First-principles data

Formula, Space group, Functional, Reflectivity (450 nm) [%], Reflectivity (550 nm) [%], Reflectivity (633 nm) [%], Reflectivity (650 nm) [%]
La3Co2Sn7, "Cmmm, orthorhombic", r2SCAN, 52, 54, 54, 54
ScTi2Pd8, "C2/m, monoclinic", r2SCAN, 54, 54, 55, 55
Pd2Cu3Zn, C2/m, r2SCAN, 53, 61, 66, 66
La4IrTeSe2, P2/m, r2SCAN+rVV10, 34, 28, 22, 23
YScMo2C3, "Cm, monoclinic", r2SCAN, 45, 45, 45, 45
YAuAs2, Cmce, r2SCAN, 48, 52, 53, 53
SrMg6Ni6, "Immm, orthorhombic", r2SCAN, 51, 53, 62, 63
CaAg2, "P6/mmm, hexagonal", r2SCAN, 74, 74, 72, 71
La2Pd4InP3, "P-4m2, tetragonal", r2SCAN, 42, 46, 43, 43
Hf4FeAl, "P4/mcc, tetragonal", r2SCAN, 46, 48, 51, 52
Fe2IrGa, "P4/mmm, tetragonal", r2SCAN, 51, 64, 63, 64
MgAg2In, P4/mmm, r2SCAN, 78, 71, 71, 70